Computed values

We ran r2SCAN meta-GGA on UCuGa in P6$_3$/mmc and found that its V$_{zz}$(Cu) is -0.93 ×10²¹ V/m², its Cu quadrupolar asymmetry parameter η$_Q$ is 0.16, its abs(C$_Q$) for Cu is 4.96 MHz, its highest nuclear quadrupole resonance frequency of copper is 2.49 MHz, its V$_{zz}$(Ga) is 2.70 ×10²¹ V/m² and its Ga quadrupolar asymmetry parameter η$_Q$ is 0.08.
We ran r2SCAN+U+rVV10 on Tl$_2$NiMn$_2$O$_6$ in R$\bar{3}$ and found that its V$_{zz}$(Mn) is 1.15 ×10²¹ V/m², its Mn quadrupolar asymmetry parameter η$_Q$ is 0.00, its abs(C$_Q$) for Mn is 9.14 MHz, its highest nuclear quadrupole resonance frequency of manganese is 2.74 MHz, its V$_{zz}$(O) is -4.61 ×10²¹ V/m² and its O quadrupolar asymmetry parameter η$_Q$ is 0.03.